Simulation summary

Calculations on CoRuP (P4/nmm) with DFT (r2SCAN) yield a magnetization M of 0.62 μ_B/atom. Calculations on Ni5F12 (Cmmm, no. 65) with r2SCAN+U (remark: the magnetic order is undecided) yield a magnetization M of 0.24 μ_B/atom. With DFT (r2SCAN), we obtain for La2Co3Si3 (P4/nmm) a magnetization M of 0.21 μ_B/atom. With DFT (r2SCAN), we obtain for Be2Ti3C2N2 (R-3m, no. 166) a magnetization M of 0.00 μ_B/atom. With HSE06+D3, we obtain for RbOH·H2O (P21) a magnetization M of 0.00 μ_B/atom. With r2SCAN+U, we obtain for TcFeSr2O6 (I4/m, no. 87) a magnetization M of 0.30 μ_B/atom. Calculations on Zn2PtNi (I4/mmm, no. 139) with DFT (r2SCAN) yield a magnetization M of 0.00 μ_B/atom. With r2SCAN+U, we obtain for Ni3Cu2Na5O10 (C2/m, no. 12) (remark: the magnetic order is undecided) a magnetization M of 0.05 μ_B/atom.